Calculated properties

Calculations on C14H13N3OS in P-1, #2 with r2SCAN+rVV10 yield a calculated band gap of 2.61 eV.
Calculations on GeO in Pbcm, #57 with GW (G₀W₀@r2SCAN) yield a calculated band gap of 3.58 eV.